| Crystal | Symmetry | Functional | Result |
|---|---|---|---|
| In2Ti2O7 | Fd-3m | r²SCAN+U | unit-cell volume 985.6 Å³; number of formula units Z 8 |
| rock-salt TiN | Fm-3m | PBE | unit-cell volume 76.62 Å³; number of atoms in the cell 8 |